{"formula": "CuSe2O5", "sg": "C2/c, monoclinic", "xc": "r2SCAN+rVV10", "mean Bader charge on copper atoms [e]": 1.26, "mean Bader charge on selenium atoms [e]": 2.12, "mean Bader charge on oxygen atoms [e]": -1.10}